According to r2SCAN, Na2CdGe2S6 (Cc) has a cell volume (Z = 4) of 1071 Å³. According to r2SCAN, layered perovskite NaLaTiO4 has a volume of the unit cell of 185.1 Å³, a number of formula units Z of 2 and a volume per atom of 13.22 Å³. At the PBEsol level, Sr2CuO2I (No. 166) shows a conventional cell volume (hexagonal axes) of 417.5 Å³, a number of formula units Z of 3 and a volume per atom of 23.20 Å³. At the r2SCAN level, MgCd4Hg3Se8 (No. 156) shows a unit cell volume of 461.0 Å³ and a number of formula units Z of 1. According to PBE, EuP2N4 (I-4) has a unit-cell volume of 181.7 Å³, a number of formula units Z of 2 and a volume per atom of 12.98 Å³. At the r2SCANh level, RbPb2Br5 (No. 140) shows a volume of the conventional unit cell (32 atoms) of 1064 Å³ and a volume per atom of 33.26 Å³. According to r2SCAN+rVV10, NiPtTaTe2 (Pnma) has a unit cell volume of 419.2 Å³ and a number of atoms in the cell of 20. At the MS-B86bl level, anatase-type ZrO2 (I41/amd) shows a unit cell volume of 174.8 Å³ and a number of atoms in the cell of 12. According to revPBE+D3(BJ), InPbTe2 (No. 123) has a unit cell volume of 125.4 Å³ and a number of atoms in the cell of 4. According to PBE, Al3P3N8 (No. 166) has a cell volume V (hexagonal axes, Z = 3) of 357.4 Å³ and a volume per atom of 8.510 Å³. According to MACE-MPA-0 (machine-learned potential), Ni3PdZn4As4 (P-43m) has a conventional cell volume of 193.2 Å³ and a number of atoms in the cell of 12. At the r2SCAN level, hexagonal close-packed Zn shows a unit cell volume (2 atoms) of 29.28 Å³.